r2SCAN+SOC run on Mg2ZrN2 in P-3m1 finished: volume per atom = 13.7 A^3/atom
r2SCAN+rVV10 with HSE06 band edges run on film of La2O2Te(103) on RbH(110) finished: hole barrier from the film into the substrate = 1.45 eV, electron barrier from the substrate into the film = 0.166 eV
r²SCAN run on Ca2AuSn in P4/mmm, tetragonal finished: volume per atom = 25.9 A^3/atom
r²SCAN run on BiCuOS in P4/nmm, tetragonal finished: one-dimensional rms displacement of Bi atoms at 0 K = 0.034 angstrom, one-dimensional rms displacement of Cu atoms at 0 K = 0.058 angstrom, one-dimensional rms displacement of O atoms at 0 K = 0.057 angstrom, one-dimensional rms displacement of S atoms at 0 K = 0.054 angstrom